Simulation summary

Calculations on Ni$_{4}$Pr$_{6}$O$_{13}$ (space group #38) with r²SCAN+U yield a volume of the unit cell of 608.6 Å³ and a number of formula units Z of 2.